formula	symmetry	method	cell volume [Å³]	number of formula units Z
tetragonal SrHfO3	I4/mcm	DFT (PBEsol)	268.8	4